First-principles data

## tetragonal BaBeAs2 (I4/mmm, No. 139)
r²SCAN+rVV10 results
α_sol (flat surface): 53 %
quasi-static Q_LSPR (−ε1/ε2) at 555 nm: 0.00
spectral reflectance at 555 nm: 31 %
reflectivity difference ΔR between polarisations at λ = 555 nm: 3 points